Within r2SCAN with HSE06 band edges, Cr on Ga's site in Ag2GaAlS4 (space group I-4) (in the growth that favours it most) is found to have a defect formation energy of the +2 charge state for EF at the valence band edge of 0.86 eV, a defect formation energy of the +1 charge state for EF at the valence band edge of 0.32 eV, a defect formation energy of the 0 charge state for EF at the valence band edge of 1.22 eV, a defect formation energy of the -1 charge state for EF at the valence band edge of 3.13 eV and a defect formation energy of the -2 charge state for EF at the valence band edge of 6.28 eV.